Calculated properties

| Compound | Space group | Method | Result |
|---|---|---|---|
| orthorhombic strontium magnesium silicide (SrMgSi) | Pnma, No. 62 | PET-OMAD-S (machine-learned potential) | lowest optical-branch frequency at the BZ center (negative for an imaginary mode) 85.43 1/cm; average linear CTE at 300 K 17.89 ppm/°C; mode-averaged Grüneisen parameter at T = 300 K 1.452; isobaric heat capacity Cp at T = 300 K 71.76 J/(mol K); entropy (298.15 K) 96.72 J/(mol K) |
| tetragonal Ir-Ti-Ga compound Ir₂TiGa | I4/mmm, No. 139 | DFT (r2SCAN) | energy above hull (E_hull) 0.0 meV/atom; cohesive energy (E_coh) 6.32 eV per atom; DOS at EF 0.24 per eV per atom; bare Sommerfeld coefficient 2.20 mJ/(mol K²); calculated density 14.57 g/cm3; energy of formation including the spin-orbit interaction -0.851 eV per atom |